Calculated properties

formula  space group  system  functional  remark  result
La2PdGa  Amm2, no. 38  -  DFT-PBEsol  -  bulk modulus B 62 GPa
BeSiSb2  I-42d, no. 122  -  r2SCAN+rVV10  -  ratio of bulk to shear moduli (K/G) 1.43; compressional wave velocity 5.09 km/s; transverse wave speed cT 3.06 km/s; vm 3.39 km/s; Debye temperature θD 348 K; minimum lattice thermal conductivity κ_min 0.74 W/(m K)
C10H8MnN6O4S2  P-1  -  r2SCAN+rVV10  -  ΔHf -0.07 eV/atom
Sc2HfAs3  I4/mmm, no. 139  -  DFT (r2SCAN)  -  reflectance (λ = 450 nm) 40 %; reflectance (λ = 550 nm) 38 %; reflectance (λ = 633 nm) 37 %; reflectance (λ = 650 nm) 36 %
chalcopyrite-type CuPN2  -  temperature: 300  hybrid DFT (HSE06)  -  HSE06 BTE lattice thermal conductivity κL in the best-conducting direction at 300 K 21.44 W/(m K); mean phonon thermal conductivity κph at 300 K for isotopically pure material (Boltzmann transport, HSE06) 19.46 W/(m K); four-phonon scattering fraction for heat-carrying phonons at 300 K (BTE, HSE06) 16.6 %; Λ50 at 300 K (phonon BTE, HSE06) 561.2 nm; phonon thermal conductivity along a at 300 K from the BTE with HSE06 force constants 18.39 W/(m K); HSE06 phonon thermal conductivity in the b direction at 300 K from Boltzmann transport theory 18.39 W/(m K)
RbZnTiCl6  C2, no. 5  -  r2SCAN+U+rVV10  -  asymptotic Curie temperature -1.0 K
PtF4  Fdd2  (010) surface, ending in half a plane of F over half a plane of F and Pt  DFT (r2SCAN)  -  occupied surface-state energy relative to the VBM 1.10 eV; bulk CBM minus lowest unoccupied surface-state energy 0.12 eV; directionally averaged tensile surface stress 0.3 N/m
CaMgHg2Al2  P-3m1, no. 164  -  DFT (r2SCAN)  -  density ρ 6.602 g cm⁻³; average distance from each atom to its closest neighbor 2.821 Å; a-axis length 4.569 Å; lattice parameter c 7.227 Å; ⟨d⟩ from the Hg site to its 3 NNs 2.639 Å
MnGeO4  Pmn21, no. 31  temperature: 300, grain: 20  DFT (r2SCAN)  without scattering by spins  largest eigenvalue of κ_lat (r2SCAN, phonon BTE, T = 300 K) 57.62 W/(m K); average LTC at 300 K excluding isotope scattering, from r2SCAN Boltzmann transport calculations 40.72 W/(m K); κL along a at 300 K (BTE, r2SCAN) 57.62 W/(m K); κ_lat,b (300 K, BTE, r2SCAN) 28.60 W/(m K); κL,c(300 K) from DFT (r2SCAN) + phonon BTE 32.24 W/(m K)
HfCu6Zn5  Cmmm, no. 65  -  DFT (r2SCAN)  -  width of the hyperbolic region 0.00 eV; avg. Im ε_inter for λ from 800 to 2500 nm 44
InGa2BN4  R3m  -  PET-OMat-S (machine-learned potential)  -  ΔHf -0.17 eV/atom
Sr3Ag3Al  C2/m, no. 12  -  DFT (r2SCAN)  -  bulk modulus B 34 GPa
α-quartz silicon(IV) oxide  P3221, no. 154  vacancy-As pair (V_{O}–As_{Si})  hybrid DFT (HSE06)  the host may rearrange around As_Si–v_O(+1)  Eb for EF = Ev + Eg/2 (positive means attraction) 2.75 eV
Y2Ru3Al  P63/mmc  -  DFT (r2SCAN)  -  g(EF) 0.61 per eV per atom
Ir3Rh15Al16Ga2  C2/m, no. 12  two dopants in close proximity  SG4  doubtful: it includes the strain energy of another functional's geometry  pairwise interaction energy ΔE_int (positive = repulsive) 0.002 eV
SrBiAsO5  P-1, no. 2  neutral As-site vacancy, 32-atom supercell  DFT-PBEsol  -  net spin magnetisation per cell 1 μ_B; highest spin moment of any atom 0.295 μ_B
CsIrF6  R-3m, no. 166  uniaxial strain ∥ [0001]: -0.75%  DFT (r2SCAN)  -  magnetization M 0.25 μB per atom
D022 TaAl3  I4/mmm  +1% biaxial strain in the (001) plane  DFT (r2SCAN)  -  lowest optical phonon frequency at Γ (imaginary shown as negative) 162.7 cm-1
CuCdGaS3  Cm  at 300 K  DFT (r2SCAN)  -  percentage ratio of third-order to harmonic forces under classical thermal sampling 21; % of heat-carrying phonon scattering from 4ph processes 18; off-diagonal contribution to lattice thermal conductivity in percent 2
HfTi2Mo  Immm, no. 71  using the HfTi2Cr cell parameters  DFT (r2SCAN)  -  electronic DOS in a window of about ±0.2 eV centered on the Fermi energy 1.016 states/eV per atom; average Fermi velocity 3.324 10⁵ m/s
KNaGdNbO5  P4/nmm, no. 129  -  DFT (r2SCAN)  -  ratio of bulk to shear moduli (K/G) 2.06; compressional wave velocity 5.36 km/s; transverse wave speed cT 2.91 km/s; vm 3.24 km/s; Debye temperature θD 395 K; minimum lattice thermal conductivity κ_min 1.0 W/(m K)
Ga5N4P  I-4m2  +1% biaxial strain in the (001) plane  DFT (r2SCAN)  -  a-axis length 3.368 Å; lattice parameter c 22.97 Å; density ρ 5.551 g cm⁻³; average distance from each atom to its closest neighbor 2.016 Å; shortest P–neighbor distance in the first coordination shell 2.257 Å; longest P bond length in the first coordination shell 2.257 Å
La2C  R-3m, no. 166  (10-17)-oriented surface  DFT-PBEsol  -  surface energy 0.72 J m⁻²
Ba2SnAs2  P4/mbm, no. 127  -  r2SCAN+rVV10  -  principal EFG component Vzz at the Ba site -4.08 ×10²¹ V/m²; η of the EFG at Ba 0.75; magnitude of CQ(Ba) 23.3 MHz; max. NQR freq. (Ba) 12.7 MHz; principal EFG component Vzz at the Sn site -37.8 ×10²¹ V/m²; η of the EFG at Sn 0.00